First-principles data

DFT-r2SCAN gives LiBa3Ru2O9 [Cmcm] a magnetic moment of 0.0 μ_B/atom.
PBEsol+SOC predicts that rhombohedral YMn2Hg [R3m] (remark: doubtful: a missing or small moment may come from starting with too little spin, or none) has a magnetic moment of 0.0 μ_B/atom.
DFT-HSE06 gives monoclinic LiInAlSi2N5 [P21] a magnetic moment of 0.0 μ_B/atom.
r2SCAN+rVV10 predicts that LiAgTcBr6 [P-31c] has a magnetic moment of 0.0 μ_B/atom.
r2SCAN+U gives trigonal RbMgNpBr6 [P-31c] a magnetic moment of 0.4 μ_B/atom.
DFT-PBEsol gives trigonal LaErAg2Si2 [P-3m1] a magnetic moment of 0.4 μ_B/atom.
r2SCAN+rVV10 predicts that tetragonal NiGaTe2 [I-42d] has a magnetic moment of 0.1 μ_B/atom.
r2SCAN+rVV10 predicts that CH6O8P2Pu [P21/c] has a magnetic moment of 0.2 μ_B/atom.